{"formula": "orthorhombic titanium vanadium boride TiVB4", "sg": "Immm", "xc": "r2SCAN", "spectral reflectance R(λ) at 450 nm [%]": 51, "spectral reflectance R(λ) at 550 nm [%]": 54, "spectral reflectance R(λ) at 633 nm [%]": 56, "spectral reflectance R(λ) at 650 nm [%]": 56}
{"formula": "tetragonal BaGa2Al2 intermetallic", "sg": "P4/nmm", "xc": "r2SCAN", "spectral reflectance R(λ) at 450 nm [%]": 63, "spectral reflectance R(λ) at 550 nm [%]": 59, "spectral reflectance R(λ) at 633 nm [%]": 56, "spectral reflectance R(λ) at 650 nm [%]": 55}
{"formula": "Au8Sn3", "sg": "C2/m", "xc": "r2SCAN", "spectral reflectance R(λ) at 450 nm [%]": 64, "spectral reflectance R(λ) at 550 nm [%]": 69, "spectral reflectance R(λ) at 633 nm [%]": 71, "spectral reflectance R(λ) at 650 nm [%]": 71}
{"formula": "tetragonal CaRhSn5 intermetallic", "sg": "P4/mmm", "xc": "r2SCAN", "spectral reflectance R(λ) at 450 nm [%]": 63, "spectral reflectance R(λ) at 550 nm [%]": 63, "spectral reflectance R(λ) at 633 nm [%]": 64, "spectral reflectance R(λ) at 650 nm [%]": 65}
{"formula": "orthorhombic Hf3 N6 P1", "sg": "Cmc21", "xc": "r2SCAN", "spectral reflectance R(λ) at 450 nm [%]": 19, "spectral reflectance R(λ) at 550 nm [%]": 18, "spectral reflectance R(λ) at 633 nm [%]": 19, "spectral reflectance R(λ) at 650 nm [%]": 20}
{"formula": "hexagonal zirconium palladium arsenide Zr6PdAs2", "sg": "P-62m", "xc": "r2SCAN", "spectral reflectance R(λ) at 450 nm [%]": 51, "spectral reflectance R(λ) at 550 nm [%]": 56, "spectral reflectance R(λ) at 633 nm [%]": 55, "spectral reflectance R(λ) at 650 nm [%]": 56}
{"formula": "hexagonal YMgAl intermetallic", "sg": "P63/mmc", "xc": "r2SCAN", "spectral reflectance R(λ) at 450 nm [%]": 58, "spectral reflectance R(λ) at 550 nm [%]": 57, "spectral reflectance R(λ) at 633 nm [%]": 57, "spectral reflectance R(λ) at 650 nm [%]": 57}
{"formula": "tetragonal YNi2Al2 intermetallic", "sg": "I4/mmm", "xc": "r2SCAN", "spectral reflectance R(λ) at 450 nm [%]": 46, "spectral reflectance R(λ) at 550 nm [%]": 49, "spectral reflectance R(λ) at 633 nm [%]": 59, "spectral reflectance R(λ) at 650 nm [%]": 61}